## Al2Ti2O7 (P1)
r²SCAN results
unit cell volume (11 atoms): 114.7 Å³
volume per atom: 10.43 Å³

## samarium manganese aluminum germanide (SmMnAlGe) (#63)
r²SCAN results
unit cell volume: 321.8 Å³
number of atoms in the cell: 16

## PuBr<sub>2</sub>Cl<sub>4</sub> (#12)
r2SCAN+rVV10 results
unit cell volume: 428.7 Å³
number of atoms in the cell: 14
volume per atom: 30.62 Å³

## Hf2ZrTiO8 (I-42m)
SevenNet-0 (machine-learned potential) results
unit cell volume: 268.5 Å³
number of atoms in the cell: 24
volume per atom: 11.19 Å³

## barium strontium palladium arsenide (BaSrPd<sub>2</sub>As<sub>2</sub>) (#164)
GGA-PBEsol results
unit cell volume (6 atoms): 144.8 Å³

## Ti-V-W compound TiV<sub>4</sub>W<sub>3</sub> (#115)
r²SCAN results
unit cell volume: 117.9 Å³
number of formula units Z: 1

## manganese niobium arsenide (MnNbAs<sub>2</sub>) (#164)
MACE-MPA-0 (machine-learned potential) results
unit cell volume: 67.78 Å³
number of atoms in the cell: 4

## ordered LiCl<sub>0.5</sub>I<sub>0.5</sub> (#38)
DFT-LDA results
unit cell volume (8 atoms): 179.8 Å³